Computed values

Mg2InTaO6 [R3] (temperature: 300) was studied in Boltzmann equation in PET-MAD, on a structure that the potential relaxed and DFT didn't, where its mean lattice thermal conductivity κ_L at room temperature (BTE, machine learning potential) equals 8.73 W/(m·K), its largest principal value of the lattice thermal conductivity tensor at room temperature (machine learning interatomic potential, phonon BTE) equals 9.67 W/(m·K), its LTC in the most thermally resistive direction at room temperature from the phonon Boltzmann equation with MLIP force constants equals 8.26 W/(m·K), its max-to-min anisotropy ratio of the phonon thermal conductivity at room temperature from BTE calculations with a machine-learned force field equals 1.17, its directionally averaged lattice thermal conductivity κ_L of the isotopically pure crystal at room temperature from the phonon BTE with an ML potential equals 8.75 W/(m·K) and its phonon ⟨Γ/ω⟩ at room temperature (MLIP, BTE) equals 1.65 %.